Computed values

We ran r²SCAN+rVV10 on AuAsO2 in C2 and found that its Au-projected mean phonon frequency is 96 cm⁻¹, its As-projected mean phonon frequency is 284 cm⁻¹ and its O-projected mean phonon frequency is 455 cm⁻¹.
When zinc-blende BP in F-43m is calculated with DFT-r2SCAN, the B-projected mean phonon frequency is 686 cm⁻¹ and the P-projected mean phonon frequency is 417 cm⁻¹.
We ran DFT-r2SCAN on silver tantalum sulfide (AgTaS3) in Cmcm and found that its Ag-projected mean phonon frequency is 74 cm⁻¹, its Ta-projected mean phonon frequency is 147 cm⁻¹ and its S-projected mean phonon frequency is 285 cm⁻¹.
We ran DFT-r2SCAN on Zr5C4N in R-3m and found that its Zr-projected mean phonon frequency is 213 cm⁻¹, its C-projected mean phonon frequency is 542 cm⁻¹ and its N-projected mean phonon frequency is 432 cm⁻¹.
We ran DFT-r2SCAN on Ag3AsS4 in Pmn2_1 and found that its Ag-projected mean phonon frequency is 65 cm⁻¹, its As-projected mean phonon frequency is 211 cm⁻¹ and its S-projected mean phonon frequency is 237 cm⁻¹.
We ran r²SCAN+rVV10 on ZnSnSbAs in I212121 and found that its Zn-projected mean phonon frequency is 143 cm⁻¹, its Sn-projected mean phonon frequency is 131 cm⁻¹, its Sb-projected mean phonon frequency is 127 cm⁻¹ and its As-projected mean phonon frequency is 165 cm⁻¹.
We ran DFT-r2SCAN on BaAu2GeS4 in C222_1 and found that its Ba-projected mean phonon frequency is 67 cm⁻¹, its Au-projected mean phonon frequency is 78 cm⁻¹, its Ge-projected mean phonon frequency is 204 cm⁻¹ and its S-projected mean phonon frequency is 252 cm⁻¹.
We ran DFT-r2SCAN on barium scandium gallium oxide (Ba2ScGaO5) in Imma and found that its Ba-projected mean phonon frequency is 109 cm⁻¹, its Sc-projected mean phonon frequency is 267 cm⁻¹, its Ga-projected mean phonon frequency is 260 cm⁻¹ and its O-projected mean phonon frequency is 370 cm⁻¹.
When Ca2CoTeO6 in P21/c is calculated with r²SCAN+U, the Ca-projected mean phonon frequency is 217 cm⁻¹, the Co-projected mean phonon frequency is 200 cm⁻¹, the Te-projected mean phonon frequency is 263 cm⁻¹ and the O-projected mean phonon frequency is 429 cm⁻¹.
When lanthanum copper cobalt oxide (LaCu3Co4O12) in Im-3 is calculated with r²SCAN+U, the La-projected mean phonon frequency is 169 cm⁻¹, the Cu-projected mean phonon frequency is 284 cm⁻¹, the Co-projected mean phonon frequency is 321 cm⁻¹ and the O-projected mean phonon frequency is 498 cm⁻¹.
When Pb2VO2F5 in P-1 is calculated with DFT-r2SCAN, the Pb-projected mean phonon frequency is 74 cm⁻¹, the V-projected mean phonon frequency is 379 cm⁻¹, the O-projected mean phonon frequency is 416 cm⁻¹ and the F-projected mean phonon frequency is 256 cm⁻¹.
When yttrium cobalt boride (YCoB2) in Pnma is calculated with DFT-r2SCAN, the Y-projected mean phonon frequency is 184 cm⁻¹, the Co-projected mean phonon frequency is 206 cm⁻¹ and the B-projected mean phonon frequency is 575 cm⁻¹.
When BaVTeO6 in P-31c is calculated with DFT-r2SCAN, the Ba-projected mean phonon frequency is 88 cm⁻¹, the V-projected mean phonon frequency is 325 cm⁻¹, the Te-projected mean phonon frequency is 241 cm⁻¹ and the O-projected mean phonon frequency is 442 cm⁻¹.
We ran DFT-r2SCAN on barium copper oxide (Ba2Cu2O5) in Pna2_1 and found that its Ba-projected mean phonon frequency is 98 cm⁻¹, its Cu-projected mean phonon frequency is 277 cm⁻¹ and its O-projected mean phonon frequency is 399 cm⁻¹.
When InSbO4 in Cmmm is calculated with DFT-r2SCAN, the In-projected mean phonon frequency is 181 cm⁻¹, the Sb-projected mean phonon frequency is 234 cm⁻¹ and the O-projected mean phonon frequency is 461 cm⁻¹.
We ran r²SCAN+U on CuCr3(PO4)4 in Pm and found that its Cu-projected mean phonon frequency is 217 cm⁻¹, its Cr-projected mean phonon frequency is 306 cm⁻¹, its P-projected mean phonon frequency is 619 cm⁻¹ and its O-projected mean phonon frequency is 528 cm⁻¹.